rVV10 run on octafluoronaphthalene (C10F8) finished: cell volume V (36 atoms) = 431.6 Å³, volume per atom = 11.99 Å³
MACE-MPA-0 (machine-learned potential) run on In2Si2O7 (space group C2/m) finished: unit-cell volume = 273.7 Å³, number of formula units Z = 2, volume per atom = 12.44 Å³
DFT-r2SCAN run on CaRbSb (space group P4/nmm) finished: unit cell volume = 246.8 Å³, number of atoms in the cell = 6
DFT-r2SCAN run on SnZr4Sc (space group Cmmm) finished: unit-cell volume = 275.2 Å³, number of formula units Z = 2, volume per atom = 22.93 Å³
PET-OMat-S (machine-learned potential) run on Cu2Mg (space group P6/mmm) finished: cell volume = 43.40 Å³, number of formula units Z = 1, volume per atom = 14.47 Å³
DFT-r2SCAN run on SnTi2H3 (space group I4/mmm) finished: cell volume (24 atoms) = 258.7 Å³
PET-OMat-S+D3(BJ) (machine-learned potential) run on w-BN (space group P6_3mc) finished: unit cell volume (4 atoms) = 23.49 Å³
DFT-r2SCAN run on Ag2ZnC2O6 (space group R-3) finished: unit-cell volume (hexagonal axes) = 366.0 Å³, number of formula units Z = 3
MACE-MPA-0 (machine-learned potential) run on Hg2ZnTe3 (space group Imm2) finished: cell volume V (12 atoms) = 413.6 Å³
DFT-PBEsol run on Ru2PtIn (space group I4/mmm) finished: volume of the conventional unit cell (Z = 2) = 121.0 Å³, volume per atom = 15.13 Å³
PET-OMAD-S+D3(BJ) (machine-learned potential) run on Sn3P4 (space group P-43m) finished: conventional cell volume (7 atoms) = 162.5 Å³
PET-MAD-S 1.6 (machine-learned potential) run on PbK2As2 (space group Ibam) finished: unit cell volume (20 atoms) = 716.0 Å³
DFT-r2SCAN run on Li4AgCl5 (space group P21) finished: volume of the unit cell (20 atoms) = 430.4 Å³, volume per atom = 21.52 Å³
r2SCAN+rVV10 run on CuPb2I5 (space group P3m1) finished: volume of the unit cell = 303.0 Å³, number of formula units Z = 1, volume per atom = 37.87 Å³
DFT (LDA) run on BiCd2Cl (space group R3m) finished: unit cell volume (hexagonal axes, 12 atoms) = 383.9 Å³
DFT-r2SCAN run on La2AgO4 (space group Cmce) finished: cell volume V = 434.3 Å³, number of formula units Z = 4
MACE-MPA-0 (machine-learned potential) run on DyAl2 (space group Fd-3m) (remark: not the ground state) finished: unit-cell volume (24 atoms) = 488.6 Å³
DFT-PBE run on CaMnCo10 (space group P6/mmm) finished: cell volume (12 atoms) = 159.3 Å³
DFT-r2SCAN run on Cr5B3 (space group I4/mcm) finished: volume of the conventional unit cell = 288.6 Å³, number of formula units Z = 4
rev-vdW-DF2 run on MoSnW2Se4Te4 (space group Cm) finished: cell volume V (Z = 2) = 592.9 Å³
BEEF-vdW run on CaS3 (space group Aea2) finished: volume of the conventional unit cell (16 atoms) = 371.9 Å³
DFT-PBEsol run on GaScN2 (space group P-4m2) finished: conventional cell volume (4 atoms) = 51.22 Å³
DFT-r2SCAN run on Hg2Na (space group P6/mmm) finished: cell volume V = 72.87 Å³, number of atoms in the cell = 3
DFT-PBEsol run on Cu2BeGeTe3Se (space group P1) finished: unit cell volume (8 atoms) = 189.2 Å³
DFT-PBE run on VIrSr2O6 (space group I4/m) finished: volume of the conventional unit cell (Z = 2) = 240.7 Å³, volume per atom = 12.04 Å³
DFT-PBE run on NbBiO4 (space group I-4m2) finished: cell volume (Z = 2) = 193.0 Å³
EAM (force field) run on CoPt3Fe4 (space group P-1) finished: unit-cell volume (Z = 1) = 98.87 Å³
DFT-PBEsol run on GaAuS2 (space group R-3m) finished: cell volume (hexagonal axes, Z = 3) = 237.7 Å³
HISS run on Pb2HgI3Cl (space group Cm) finished: volume of the unit cell = 720.6 Å³, number of formula units Z = 2
DFT-r2SCAN run on Na4WSe4S (space group P-1) finished: cell volume V = 1091 Å³, number of atoms in the cell = 40
r2SCAN+U+rVV10 run on WVNaCl6 (space group P312) finished: volume of the conventional unit cell = 217.6 Å³, number of formula units Z = 1
DFT-PBE run on SmRu2SiN (space group Cmcm) finished: cell volume V = 304.0 Å³, number of formula units Z = 4